DFT results

tetragonal Y2Ni2Sb [P4/mbm] | r²SCAN | shortest Ni–Ni distance: 2.39 Å | shortest Ni–Sb bond length: 2.82 Å | shortest Y–Ni bond length: 2.84 Å
tetragonal Pd5GaSe [P4/mmm] | r²SCAN | shortest Pd–Se bond length: 2.57 Å | shortest Pd–Ga bond length: 2.72 Å | shortest Pd–Pd distance: 2.72 Å